CsGeO$_6$I [#149] (at the lattice parameters of RbGeO$_6$I) was studied in r2SCAN, where its wavenumber of the lowest-lying optical phonon at the Brillouin zone centre (negative if imaginary) equals 75.08 1/cm, its mean clamped-ion dielectric constant equals 3.033, its zero-frequency electronic refractive index (directional average) equals 1.742 and its birefringence Δn (n$_e$ − n$_o$) equals -0.171.
YSc$_2$AlO$_6$ [#146] was studied in WC (remark: doubtful: it includes the strain energy of another functional's geometry), where its ΔH$_{mix}$ relative to YSc$_3$O$_6$ (R-3) and YAl$_3$O$_6$ (R-3) equals 10.33 meV/atom.
Within PBEsol, SrBaF$_4$ [#166] is found to have a B$_0$ of 68 GPa.
Within r2SCAN, Mg$_3$Ni$_9$GeC$_2$ [#164] is found to have a real part ε$_1$ of the complex permittivity for 633 nm light of -7.5 and an imaginary part of the dielectric function at 633 nm of 16.